Simulation summary

| formula | theory | remark | hole barrier [eV] |
|---|---|---|---|
| crystalline WZn on amorphous ZrO2 with 2 O/nm² between them | r2SCAN with HSE06 band edges | a learned potential made the glass; doubtful | 3.795 |